First-principles data

Formula  Space group  System  Theory  Remark  Result  expt.
GaInCuAgTe4  I-4  copper monovacancy, in the growth regime where the defect forms most readily  r2SCAN+rVV10 with HSE06 band edges  -  formation energy with Fermi level at valence band top (charge 0) 0.29 eV; formation energy with Fermi level at valence band top (charge -1) 0.32 eV  -
Al4W2Sc  I4/mmm  -  DFT-r2SCAN  -  volume 16.5 Å³ per atom  -
InHgCuS3  P1  -  DFT-PBEsol  -  computed band gap 0.00 eV  -
Pb4MnSe2Te3  I4mm  +1.2% biaxial strain in the (001) plane  WC  not the ground state  computed band gap 0.38 eV  -
TlSbF6  C2/m  -0.5% biaxial strain in the (001) plane  DFT-HSE06  -  computed smallest direct gap 5.544 eV  -
C10H16Ag2I4N4  P-1  -  r2SCAN+rVV10  -  elastic constant (C45) -1.5 GPa; elastic constant (C46) -0.9 GPa; elastic constant (C56) -0.5 GPa  -
ScCeS3  Pnma  -  DFT-r2SCAN  -  shear modulus 38.0 GPa; Young's modulus 98.1 GPa; Poisson ratio 0.29; density 4.15 g/cm³; hydrostatic bulk modulus 76.3 GPa; universal anisotropy index 0.33  -
AlInScN3  P3m1  -  r2SCAN+rVV10  -  mean electron effective mass 0.57 electron masses  -
GeSi2As3  C2/m  -  HSE06 + SOC  -  undoped Seebeck coefficient (600 K) -194 μV/K; undoped Seebeck coefficient (900 K) -123 μV/K  -
Zn3CdMgSe5  Imm2  -  r2SCAN+rVV10  -  formation energy -0.92 eV per atom  -
TaMgN2  I41/amd  -  DFT-HSE06  -  lowest optical phonon at the zone centre (negative if imaginary) 117.5 cm⁻¹  -
OsRuLa2P2O2  P-4m2  189Os Mössbauer parameters  DFT-r2SCAN  -  isomer shift against a source of ¹⁸⁹Ir (Os) 0.33 mm/s  -
Pt4MoV  Pmmm  -  DFT-r2SCAN  -  reflectance at 589 nm 63.90 %; refractive index at 589 nm 5.055; extinction coefficient at 589 nm 4.399; refractive index at 193 nm 1.126; extinction coefficient at 193 nm 2.103  -
FeRbS2  C2/c  -  r2SCAN+rVV10  -  computed band gap 1.26 eV  -
krieselite (Al2GeO4F2)  -  T/K = 600  DFT-r2SCAN  -  cubic forces at classical thermal displacements percent of harmonic 18; four phonon percent of heat carrying phonons scattering 5; tunnelling percent of conductivity 11  -
Pb2KCl5  P21/c  -  DFT-r2SCAN  it relaxed far from the starting structure  computed least direct gap 4.23 eV  band gap 4.79 eV (monoclinic)
Fe2BaP2  I4/mmm  (103) face, Fe-terminated, with P beneath  DFT-r2SCAN  -  moment within spheres of topmost atoms (Fe) 2.78 μB  -
orthorhombic Mo3Y2O12  Pbcn  -  DFT-r2SCAN  -  bulk modulus 31 GPa  -
Sn2TeSe  Pmc21  -  DFT-HSE06  -  computed band gap 0.83 eV  -
P63/mmc AuSn(0001) on Pnnm RuP2(010)  -  -  r2SCAN+rVV10  -  shortest distance across 2.38 Å; interface dipole -0.89 eV  -
Sn2CaSe3  Immm  -  r2SCAN+rVV10  -  computed band gap 0.58 eV  -
Mg4Sn3O10  P-1  -  DFT-r2SCAN  -  density 5.38 g/cm³; energy above competing phases 32 meV/atom; cohesive energy 5.01 eV/atom  -
La2Si2O7  C2/m  aluminum-on-silicon substitution  r2SCAN with HSE06 band edges  -  zero phonon line (electron capture at charge 0) 5.20 eV; relaxation energy (electron capture at charge 0) 1.14 eV; mean phonon energy (electron capture at charge 0) 56 meV; lower bound on the Huang Rhys factor (electron capture at charge 0) 20.5; classical barrier to nonradiative capture (electron capture at charge 0) 3.59 eV; emission peak if radiative (electron capture at charge 0) 4.05 eV  -
CaSrTeSe  R3m  electrons in the conduction band  HSE06 + SOC  -  Seebeck coefficient at 300 K (doping 1e+18 per cm³) -482 μV/K; Seebeck coefficient at 300 K (doping 1e+19 per cm³) -287 μV/K; Seebeck coefficient at 300 K (doping 1e+20 per cm³) -116 μV/K; Seebeck coefficient at 300 K (doping 1e+21 per cm³) -28 μV/K  -
Ac3NdCs4S8  R-3m  -  r2SCAN+rVV10  4f levels left out  computed band gap 2.80 eV  -
Ni3Si  I4/mmm  -  DFT-r2SCAN  -  field gradient Vzz (Si) -0.24 ×10²¹ V/m²; field gradient's asymmetry (Si) 0.00  -
MnCdOS  Pmmn  uudd state  DFT (LDA)  -  largest spin moment on one atom 3.009 μB; energy relative to the parallel start 18.18 meV per Mn atom  -
Sc4ZnN2S  P-6m2  -  DFT-r2SCAN  -  volume 15.1 Å³ per atom  -
Mo2W4NbTa  P-4m2  -  DFT-r2SCAN  -  colour CIELAB (L*) 78; colour CIELAB (a*) 2; colour CIELAB (b*) 0.00; colour CIELAB (C*) 2  -
V2FeO5  Cmcm  -  r2SCAN+U  -  elastic constant (C44) 84.6 GPa; elastic constant (C55) 89.3 GPa; elastic constant (C66) 51.6 GPa  -
InAs1−xSbx (x = 0.625)/AlSb interface (substrate: AlSb(001))  -  -  HSE06 + SOC  a layer has next to no gap  electron barrier from the first layer into the second 1.152 eV; hole barrier from the first layer into the second 0.419 eV; computed first layer's gap -0.027 eV; computed second layer's gap 1.543 eV  -
CuZrHf  P4/mmm  -  DFT-r2SCAN  -  reflectance (450 nm) 62 %; reflectance (550 nm) 52 %; reflectance (633 nm) 55 %; reflectance (650 nm) 56 %  -